DFT results

With DFT-r2SCAN, we obtain for NaAgPb2 in Cmcm a total spin moment of 0.00 μB/formula unit.
With r2SCAN+U, we obtain for NbMoO4 in I41md a total magnetic moment of 0.00 μB per formula unit.
With MS2, we obtain for tetragonal Mn2Sb in P4/nmm a total spin moment per formula unit of 1.94 μB.
Calculations on Ba3Pd2Ag4Ge6 in I4/mmm with DFT-r2SCAN yield a magnetic moment of 0.00 μB per formula unit.
With DFT-PBE, we obtain for BeMnF4 in I-4 a magnetic moment per formula unit of 0.00 μB.
With DFT-r2SCAN, we obtain for olivine-type Cd2GeO4 a magnetic moment of 0.00 μB/formula unit.
With DFT-r2SCAN, we obtain for Na2SO3 in P-3 a total spin moment of 0.00 μB/formula unit.
Calculations on Rb4Pb4Sn5 in I4 with DFT-PBE yield a net magnetic moment of 0.00 μB per formula unit.
Calculations on KB3O5 in Cc with DFT-r2SCAN yield a magnetic moment of 0.00 μB/formula unit.
Calculations on Ba3RhIn in Pm with DFT-r2SCAN yield a net magnetic moment of 0.33 μB/formula unit.
With r2SCAN+U, we obtain for CuZn3W4O16 in P2 a total magnetic moment of 1.00 μB/formula unit.
With PBE0, we obtain for rock-salt UO a net magnetic moment per f.u. of 2.15 μB.
With DFT-PBEsol, we obtain for MnZn4Sn in R3m a total magnetic moment of 0.00 μB/formula unit.
With r2SCAN+U, we obtain for MnCrF4 in I41md a total magnetic moment of 4.00 μB/formula unit.
Calculations on YGaBr in P-3m1 with r2SCAN+rVV10 yield a magnetic moment of 0.00 μB per formula unit.
Calculations on wolframite InTaO4 in P2/c with optB86b-vdW yield a net magnetic moment of 0.00 μB per formula unit.
With DFT-r2SCAN, we obtain for SrLaFe4O7 in C2 a net moment of 0.00 μB/formula unit.
Calculations on Tl3SnF5 in I4cm with DFT-PBE yield a magnetic moment of 0.00 μB/formula unit.
With r2SCAN+U, we obtain for Li4V7O12 in C2/m a magnetic moment of 0.00 μB/formula unit.
Calculations on W7Mn in R-3m with DFT-r2SCAN yield a total magnetic moment per formula unit of 0.00 μB.
With PBE+rVV10L, we obtain for WVS2Se2 in P3m1 (remark: another spin order may be lower) a magnetic moment per formula unit of 0.83 μB.
With DFT-r2SCAN, we obtain for Ni5ReO8 in Cm (remark: another spin order may be lower) a magnetic moment per formula unit of 0.99 μB.
With PBE+D3(BJ), we obtain for NbMo2ReS8 in P3m1 (remark: doubtful; another spin order may be lower) a total spin moment of 0.51 μB per formula unit.
Calculations on Sc3Zn3O in Fd-3m with DFT-r2SCAN yield a magnetic moment of 0.00 μB per formula unit.